Calculations on As on Te's site in RhGeTe in Pbca (in the growth that favours it most) with r2SCAN with HSE06 band edges yield a formation energy ΔEf with the Fermi level at the center of the bandgap of 0.66 eV.
Calculations on magnesium oxide (100) [Fm-3m] on top of boron subarsenide (10-11) [R-3m] with r2SCAN+rVV10 with HSE06 band edges yield a valence band offset of MgO with respect to B₆As of 0.57 eV and a conduction band offset of MgO with respect to B₆As of 3.88 eV.
With r2SCAN+rVV10, we obtain for the Na₄CdO₃ (111) surface in P-1, no. 2 a specific surface energy of 0.63 J m-2.
With r2SCAN with HSE06 band edges, we obtain for the point defect V_{S} in AgBS₂ in R3c, no. 161 (at (0.04, 0.25, 0.64) on the 18b Wyckoff position) a number of unpaired electrons (q = +2) of 0.00, a number of unpaired electrons (q = 0) of 0.00, a number of unpaired electrons (q = -1) of 1 and a number of unpaired electrons (q = -2) of 0.00.
With r2SCAN+rVV10 with HSE06 band edges, we obtain for the point defect Mo_{Hf} in trigonal hafnium molybdate in P-31c, no. 163 (at (0, 0, 0) on the 2b Wyckoff position) a number of unpaired electrons (q = +2) of 0.00, a number of unpaired electrons (q = +1) of 1, a number of unpaired electrons (q = 0) of 2 and a number of unpaired electrons (q = -1) of 3.
Calculations on 211 MAX phase Ta₂AlC with r2SCAN meta-GGA (remark: without LO-TO splitting) yield a maximum zone-center phonon frequency (no LO-TO splitting) of 667 cm^-1.
Calculations on the Mg₂Zn₃Se₂Te₃ (11-20) surface in R3m, no. 160 (t_film = 6.4 Å) with EV93 yield an E_vac − E_CBM of 2.93 eV.
With optB88-vdW, we obtain for C₄Cl₃CoO₄Ge in R3, no. 146 a conduction-band effective mass of 3.22 m_0.
Calculations on Na2BiPuS4 in P2/m with r2SCAN shifted to the HSE06 gap yield an index of refraction at 589 nm for light polarized perpendicular to the ab-plane of 2.42, a refractive index along the a axis at 589 nm of 2.63 and a refractive index nb at 589 nm of 2.69.
Calculations on Eu₂Rh₃Ga₉ in Cmcm, no. 63 with r2SCAN meta-GGA yield a volume of 17.1 Å^3/atom.
With SG4, we obtain for Cu₂P in Fm-3m, no. 225 a Debye temperature from elastic constants of 398.0 K.
Calculations on RbYBe2Cl8 in R-3 with r2SCAN+rVV10 yield an energy above hull (E_hull) of 30 meV atom⁻¹, an energy of cohesion of 4.10 eV per atom and a D_calc of 2.72 g/cm3.
With r2SCAN+U, we obtain for Na2TlPuI6 in R3 an energy above hull (E_hull) of 17 meV atom⁻¹ and a D_calc of 4.89 g/cm3.
Calculations on the point defect Sn_{Ga} in indium gallium zinc oxide in R3m, no. 160 with r2SCAN with HSE06 band edges (remark: further charges may be stable) yield a donor ionization energy (1+/0) of 0.03 eV.
With r2SCAN shifted to the HSE06 gap, we obtain for KTl₃(SeO₃)₂ in P-3m1, no. 164 a refractive index n (λ → ∞) of 1.98, an optical dielectric constant of 3.92, an index of refraction n for 589 nm light of 2.04, a birefringence in the long-wavelength limit of 0.012, a birefringence at a wavelength of 589 nm of 0.002 and an Abbe's number of 22.
Calculations on C₁₀H₈F₂O₂ in P-1, no. 2 with r2SCAN+rVV10 yield a conduction-band effective mass of 10.00 m_0.